DFT results

## Sr3Sn2O7(100) on a cubic PbTiO3(100) substrate
r2SCAN+rVV10 results
work of separation: 2.94 J/m²
shortest distance across: 1.94 Å
interface dipole: -2.43 eV